DFT results

Compound, Space group, Method, Result
SrMg5Bi4, P-3m1, r2SCAN+rVV10, electron mass (in the ab plane) 0.24 m_e; electron mass (along c) 0.73 m_e
LuCu2O4, I4_1/a, DFT-r2SCAN, electron mass (in the ab plane) 1.3 m_e; electron mass (along c) 1.1 m_e
Na2PdNpO6, R-3, DFT-r2SCAN, electron mass (in the ab plane) 7.3 m_e; electron mass (along c) 3.3 m_e
YTeI, Pmmn, r2SCAN+rVV10, electron mass (along b) 0.63 m_e; electron mass (along a) 0.68 m_e; electron mass (along c) 1.2 m_e
chekhovichite (Bi2Te2O5(TeO3)2), -, DFT-r2SCAN, electron mass (at 2° from a) 0.81 m_e; electron mass (along b) 2.1 m_e; electron mass (at 2° from the normal to the ab plane) 5.8 m_e
NaGa(NH2)4, P21/c, r2SCAN+rVV10, electron mass (at 2° from the normal to the bc plane) 0.43 m_e; electron mass (at 2° from c) 0.44 m_e; electron mass (along b) 0.47 m_e
Rb2CuGeCl5, Cmc2_1, r2SCAN+rVV10, electron mass (along a) 0.33 m_e; electron mass (along c) 2.2 m_e
Mg2CrBr6, C2/m, r2SCAN+U+rVV10, electron mass (along b) 7.8 m_e; electron mass (along a) 11 m_e
AgCuF4, I4/mcm, DFT-r2SCAN, electron mass (in the ab plane) 3.3 m_e; electron mass (along c) 1.0 m_e
RbPbVBr6, C2, r2SCAN+U+rVV10, electron mass (along b) 10 m_e; electron mass (at 4° from the normal to the bc plane) 22 m_e
Na3LaY2Se6, C2/m, r2SCAN+rVV10, electron mass (along b) 0.52 m_e; electron mass (at 6° from a) 0.53 m_e; electron mass (at 6° from the normal to the ab plane) 0.66 m_e
antimony selenobromide, Pnma, r2SCAN+rVV10, electron mass (along b) 0.24 m_e; electron mass (along c) 0.43 m_e; electron mass (along a) 0.69 m_e